Task: estimate the r²SCAN result for Mg2PdPt9 (P4/mmm).
Answer: volume of the conventional unit cell 181.8 Å³ and number of formula units Z 1

Q: What does r²SCAN give for Y3TeO7 (Cmcm, no. 63)?
A: The cell volume V is 598.0 Å³ and the number of atoms in the cell is 44.